Task: estimate the DFT-r2SCAN result for tetragonal YFe11Si (P4/nmm).
Answer: cell volume V 345.3 Å³ and number of atoms in the cell 26

Q: What does r2SCAN+SOC give for HfTi2N3 (P21/m)?
A: The cell volume V is 123.1 Å³ and the number of atoms in the cell is 12.